According to MS2, rock salt VC in Fm3̄m has a volume of the conventional unit cell of 71.52 Å³ and a number of atoms in the cell of 8.
According to DFT-r2SCAN, Ca₂CrN₃ in P1̄ has a volume of the conventional unit cell of 162.8 Å³, a number of atoms in the cell of 12 and a volume per atom of 13.57 Å³.
According to DFT-PBEsol, AgAlS₂ in Pna2₁ has a volume of the conventional unit cell of 331.7 Å³, a number of atoms in the cell of 16 and a volume per atom of 20.73 Å³.
According to r2SCAN+D3(BJ), SnReS4 in Cm (remark: doubtful: the cells may differ in a second way, such as a distortion that only some of them made, so their differences needn't come from the stated change) has a volume of the conventional unit cell (Z = 2) of 243.8 Å³.
At the DFT-HSE06 level, MgIn₂S₄ in R3̄m shows a volume of the conventional unit cell (hexagonal axes) of 528.1 Å³ and a number of atoms in the cell of 21.
According to DFT-r2SCAN, KCuAlF₆ in P4̄2₁m has a volume of the conventional unit cell (Z = 2) of 234.7 Å³ and a volume per atom of 13.04 Å³.
According to DFT (LDA), CdSeO₃ in Pnma has a volume of the conventional unit cell (20 atoms) of 252.6 Å³ and a volume per atom of 12.63 Å³.
At the r2SCAN+D3(BJ)-ATM level, Ga₂ZnGeN₄ in I4̄ shows a volume of the conventional unit cell (Z = 2) of 180.1 Å³.
According to r2SCAN+rVV10, LiCu₃Bi₈Te₂ in R3̄m has a volume of the conventional unit cell (hexagonal axes, Z = 6) of 2415 Å³.
According to SG4, GaAl₄N₂As₃ in I4̄m2 has a volume of the conventional unit cell (20 atoms) of 340.6 Å³.
According to r2SCAN+rVV10, LuHO in P4/nmm has a volume of the conventional unit cell (6 atoms) of 72.42 Å³ and a volume per atom of 12.07 Å³.
According to r2SCANh, Ca₃₅WN₁₂Te₁₈ in P1 has a volume of the conventional unit cell (66 atoms) of 1645 Å³ and a volume per atom of 24.93 Å³.
At the PET-OMAD-S+D3(BJ) (machine-learned potential) level, Bi₂Sb₂SeS₃Te₂ in Pm shows a volume of the conventional unit cell of 260.4 Å³, a number of formula units Z of 1 and a volume per atom of 26.04 Å³.
At the DFT-r2SCAN level, V7Cr6 in R-3m shows a volume of the conventional unit cell (hexagonal axes) of 493.5 Å³, a number of atoms in the cell of 39 and a volume per atom of 12.65 Å³.
According to MACE-MPA-0 (machine-learned potential), Cu₂O in P4₂/mnm has a volume of the conventional unit cell of 68.93 Å³ and a number of formula units Z of 2.
According to HSE06+D3, WO₂I₂ in C2/c has a volume of the conventional unit cell of 481.4 Å³ and a number of atoms in the cell of 20.